Within r2SCAN+rVV10, Li₂PdH₄ (I4₁/acd) is found to have a ΔEf of -0.35 eV/atom. Measurements on La3InN (Pm-3m) find a density of 6.821 g/cm³ (cubic, calculated from X-ray lattice parameter). Within r2SCAN+rVV10, antiperovskite La3InN (Pm-3m) is found to have a mass per unit volume of 6.76 g/cm^3, an E_coh of 5.09 eV/atom and a density of states at the Fermi energy of 0.44 per eV per atom.